Calculated properties

r2SCAN+rVV10 predicts that CeK2S4U (P2/m) has a calculated band gap of the insulating spin channel of 3.16 eV.